Simulation summary

* P-4m2 InGaP2(001) [zincblende (100)] on C2/m Al2O3(100): r2SCAN+rVV10 work of separation 0.549 J/m², shortest distance across 2.09 Å, interface dipole 0.772 eV
* orthorhombic CuGaTeSe (I2$_{1}$2$_{1}$2$_{1}$, orthorhombic), conduction-band electrons: HSE06 + SOC Seebeck coefficient at 300 K (doping 1e+18 per cm³) -223 μV/K, Seebeck coefficient at 300 K (doping 1e+19 per cm³) -78 μV/K, Seebeck coefficient at 300 K (doping 1e+20 per cm³) -50 μV/K
* trigonal BaPtRuO$_{6}$ (P312, trigonal): DFT (r2SCAN) (remark: may be too low, without LO-TO splitting) highest phonon frequency 666 cm-1
* α-Y2Si2O7 (P-1), (001) surface, ending in O over 2 O, from the bulk band edges: DFT (r2SCAN) surface electron affinity 1.1 eV
* KAuSe2 (P4/mbm): hybrid DFT (HSE06) calculated band gap 1.6 eV
* monoclinic SiAs (C2/m, monoclinic), 300 K: r2SCAN+rVV10 lattice thermal conductivity within one 100 nm grain (a) 2.6 W/(m K), lattice thermal conductivity within one 100 nm grain (b) 23 W/(m K), lattice thermal conductivity within one 100 nm grain (c) 3.9 W/(m K)
* tetragonal La$_{3}$HfPd$_{12}$ (P4/mmm, tetragonal): DFT (r2SCAN) volume 18 Å³/atom
* tetragonal Co$_{2}$MoAl (P4/mmm, tetragonal): DFT (r2SCAN) (remark: The state that began with all its spins parallel has lost its moments, and lies 69 meV per spin above this order in r2SCAN, which is far less than parallel spins do in the model. So its spins don't follow the model, and none of these values can be relied on) Neel temperature 422 K, mean field temperature 635 K, Curie Weiss temperature -791 K, magnon bandwidth 401 meV, fastest magnon speed 98 km/s, slowest magnon speed 66 km/s